According to r2SCAN+rVV10, Cs2In3Sb3Te in Cm has a unit cell volume (Z = 4) of 1403 Å³ and a volume per atom of 38.98 Å³. At the optB86b-vdW level, SnI2Cl6 in P-1 shows a unit cell volume (Z = 1) of 276.4 Å³. At the DFT-r2SCAN level, half-Heusler MgCuSb in F-43m shows a unit cell volume (12 atoms) of 236.8 Å³. According to DFT (LDA), GaP (gallium(III) phosphide) has a unit cell volume of 160.5 Å³ and a number of formula units Z of 4.